Calculated properties

Q: What does DFT (r2SCAN) give for ringwoodite (Mg2SiO4)?
A: The self-trapping energy for holes is 0.86 eV and the self-trapped hole level depth is 2.22 eV.